Simulation summary

NaPbBi2 (Cmm2, no. 35)
functional: DFT (r2SCAN)
total spin moment: 0.00 μB/formula unit

DyCu2Ga2 (I4/mmm, no. 139)
functional: DFT (PBEsol)
remark: other calculations of this phase find no net moment
total spin moment: 4.85 μB/formula unit

CrNbO5 (P1, no. 1)
functional: r2SCAN+U+rVV10
remark: the magnetic order is undecided
total spin moment: 0.00 μB/formula unit

PdPt2Cl6 (P21/c, no. 14)
functional: r2SCAN+rVV10
total spin moment: 0.00 μB/formula unit

TiV2Ir5 (Ibam, no. 72)
functional: DFT (PBE)
total spin moment: 0.00 μB/formula unit

NdPd2Si (Pnma, no. 62)
functional: DFT (r2SCAN)
remark: 4f moments left out
total spin moment: 0.00 μB/formula unit

Ca3Ni11B4 (P6/mmm, no. 191)
functional: DFT (r2SCAN)
total spin moment: 0.00 μB/formula unit

rhombohedral Bi2Te3
functional: rev-vdW-DF2
total spin moment: 0.00 μB/formula unit

Yb2Pa2O7 (Fd-3m)
functional: DFT (r2SCAN)
remark: the magnetic order is undecided
total spin moment: 2.00 μB/formula unit

CsFeO2 (Cmce, no. 64)
functional: r2SCAN+U
total spin moment: 0.00 μB/formula unit

AgBi3O6 (P2/m, no. 10)
functional: HSEsol
total spin moment: 0.00 μB/formula unit

OsGe20Te2 (P-3m1, no. 164)
functional: r2SCAN+rVV10
total spin moment: 0.00 μB/formula unit